Simulation summary

1. orthorhombic RbScSe$_3$Zn (No. 63): r2SCAN+rVV10 Rb 4p PDOS per atom integrated over occupied states 6.0, VBM-referenced center of mass of the occupied Rb 4p partial DOS -10.70 eV, Zn 3d PDOS per atom integrated over occupied states 10, VBM-referenced center of mass of the occupied Zn 3d partial DOS -6.64 eV, Sc 3d PDOS per atom integrated over occupied states 1.6, Se 4p PDOS per atom integrated over occupied states 5.0
2. orthorhombic FeIrMn$_2$P$_2$ (No. 26): r²SCAN Mn 3d PDOS per atom integrated over occupied states 5.6, occupied Mn 3d band center relative to the Fermi level -3.19 eV, Fe 3d PDOS per atom integrated over occupied states 7.0, occupied Fe 3d band center relative to the Fermi level -2.35 eV, Ir 5d PDOS per atom integrated over occupied states 7.9, occupied Ir 5d band center relative to the Fermi level -4.23 eV
3. orthorhombic dipotassium cyanurate (K$_2$C$_3$O$_3$N$_3$H) (No. 63): r²SCAN K 3p PDOS per atom integrated over occupied states 6.0, VBM-referenced center of mass of the occupied K 3p partial DOS -11.48 eV, C 2p PDOS per atom integrated over occupied states 1.8, VBM-referenced center of mass of the occupied C 2p partial DOS -6.03 eV, O 2p PDOS per atom integrated over occupied states 4.8, VBM-referenced center of mass of the occupied O 2p partial DOS -2.48 eV
4. cubic F$_6$SiSn (No. 225): r²SCAN Sn 5s PDOS per atom integrated over occupied states 1.9, VBM-referenced center of mass of the occupied Sn 5s partial DOS -2.23 eV, Sn 5p PDOS per atom integrated over occupied states 0.6, VBM-referenced center of mass of the occupied Sn 5p partial DOS -4.95 eV, Si 3p PDOS per atom integrated over occupied states 0.6, VBM-referenced center of mass of the occupied Si 3p partial DOS -5.69 eV
5. monoclinic FNbO$_3$Zn (No. 12): r²SCAN F 2p PDOS per atom integrated over occupied states 5.7, VBM-referenced center of mass of the occupied F 2p partial DOS -3.79 eV
6. triclinic CaNbO$_4$ (No. 2): r²SCAN Nb 4d PDOS per atom integrated over occupied states 2.5, VBM-referenced center of mass of the occupied Nb 4d partial DOS -3.85 eV, O 2p PDOS per atom integrated over occupied states 4.8, VBM-referenced center of mass of the occupied O 2p partial DOS -2.68 eV
7. monoclinic Cs$_2$H$_3$O$_8$PSe (No. 14): r²SCAN Cs 5p PDOS per atom integrated over occupied states 6.0, VBM-referenced center of mass of the occupied Cs 5p partial DOS -5.32 eV, H 1s PDOS per atom integrated over occupied states 0.4, VBM-referenced center of mass of the occupied H 1s partial DOS -7.46 eV, P 3p PDOS per atom integrated over occupied states 1.1, VBM-referenced center of mass of the occupied P 3p partial DOS -5.28 eV
8. C14H10O2 (P-1): r2SCAN+rVV10 C 2p PDOS per atom integrated over occupied states 2.7, VBM-referenced center of mass of the occupied C 2p partial DOS -4.81 eV, H 1s PDOS per atom integrated over occupied states 0.7, VBM-referenced center of mass of the occupied H 1s partial DOS -5.09 eV, O 2p PDOS per atom integrated over occupied states 4.5, VBM-referenced center of mass of the occupied O 2p partial DOS -3.87 eV
9. rhombohedral Al$_8$BC$_5$ (No. 166): r²SCAN Al 3p PDOS per atom integrated over occupied states 1.5, B 2p PDOS per atom integrated over occupied states 3.0, occupied B 2p band center relative to the Fermi level -2.36 eV, C 2p PDOS per atom integrated over occupied states 3.9, occupied C 2p band center relative to the Fermi level -2.69 eV
10. monoclinic C$_7$H$_8$BrNO$_2$ (No. 14): r2SCAN+rVV10 C 2p PDOS per atom integrated over occupied states 2.7, VBM-referenced center of mass of the occupied C 2p partial DOS -4.94 eV, H 1s PDOS per atom integrated over occupied states 0.6, VBM-referenced center of mass of the occupied H 1s partial DOS -6.51 eV, O 2p PDOS per atom integrated over occupied states 4.7, VBM-referenced center of mass of the occupied O 2p partial DOS -4.27 eV
11. orthorhombic CrV$_2$W$_3$ (No. 65): r²SCAN V 3d PDOS per atom integrated over occupied states 3.9, occupied V 3d band center relative to the Fermi level -1.77 eV, W 5d PDOS per atom integrated over occupied states 5.0, occupied W 5d band center relative to the Fermi level -2.47 eV, Cr 3d PDOS per atom integrated over occupied states 5.2, occupied Cr 3d band center relative to the Fermi level -2.00 eV
12. orthorhombic O$_4$Pr$_4$Se$_3$ (No. 38): r²SCAN Pr 5d PDOS per atom integrated over occupied states 1.4, VBM-referenced center of mass of the occupied Pr 5d partial DOS -3.15 eV, O 2p PDOS per atom integrated over occupied states 4.8, VBM-referenced center of mass of the occupied O 2p partial DOS -2.91 eV, Se 4p PDOS per atom integrated over occupied states 4.5, VBM-referenced center of mass of the occupied Se 4p partial DOS -2.09 eV
13. LaNiPdSi2 (I-4m2): r²SCAN La 5d PDOS per atom integrated over occupied states 2.3, occupied La 5d band center relative to the Fermi level -2.67 eV, La 4f PDOS per atom integrated over occupied states 0.2, occupied La 4f band center relative to the Fermi level -2.21 eV, Ni 3d PDOS per atom integrated over occupied states 8.9, occupied Ni 3d band center relative to the Fermi level -1.83 eV
14. tetragonal MgPt$_2$Ti (No. 123): r²SCAN Ti 3d PDOS per atom integrated over occupied states 2.8, occupied Ti 3d band center relative to the Fermi level -2.40 eV, Pt 5d PDOS per atom integrated over occupied states 9.1, occupied Pt 5d band center relative to the Fermi level -3.92 eV
15. CsTl(SO4)2 (P-3): r²SCAN Cs 5p PDOS per atom integrated over occupied states 6.0, VBM-referenced center of mass of the occupied Cs 5p partial DOS -5.28 eV, Tl 6s PDOS per atom integrated over occupied states 0.7, VBM-referenced center of mass of the occupied Tl 6s partial DOS -6.48 eV, Tl 6p PDOS per atom integrated over occupied states 0.7, VBM-referenced center of mass of the occupied Tl 6p partial DOS -5.47 eV
16. monoclinic LuO$_6$OsSr$_2$ (No. 14): r²SCAN Lu 5d PDOS per atom integrated over occupied states 1.3, VBM-referenced center of mass of the occupied Lu 5d partial DOS -4.07 eV, Lu 4f PDOS per atom integrated over occupied states 14, VBM-referenced center of mass of the occupied Lu 4f partial DOS -2.86 eV, Os 5d PDOS per atom integrated over occupied states 5.2, VBM-referenced center of mass of the occupied Os 5d partial DOS -4.51 eV